Calculated properties

C16H12Cl2O2S (space group P-1) by r2SCAN with spin–orbit coupling → r2SCAN band gap with spin-orbit coupling 2.83 eV
triclinic C22H19NOSe (space group P1, no. 1) by r2SCAN with spin–orbit coupling → r2SCAN band gap with spin-orbit coupling 2.27 eV
C14H17ClN2OS2 (space group P-1) by r2SCAN with spin–orbit coupling → r2SCAN band gap with spin-orbit coupling 3.27 eV
Ba5Cd2As4O2 (space group C2/m) by r2SCAN with spin–orbit coupling → r2SCAN band gap with spin-orbit coupling 0.46 eV
monoclinic SrZrSi2O7 (space group C2, no. 5) by r2SCAN with spin–orbit coupling → r2SCAN band gap with spin-orbit coupling 5.26 eV
trigonal CaLuIO6 (space group P-31c, no. 163) by r2SCAN with spin–orbit coupling → r2SCAN band gap with spin-orbit coupling 3.21 eV
rhombohedral MgBr2 (space group R-3m, no. 166) by r2SCAN with spin–orbit coupling → r2SCAN band gap with spin-orbit coupling 5.09 eV [experiment: MgBr2 (P-3m1): band gap 8.2 eV]
rhombohedral CaYbNBr (space group R3m, no. 160) by r2SCAN with spin–orbit coupling → r2SCAN band gap with spin-orbit coupling 0.00 eV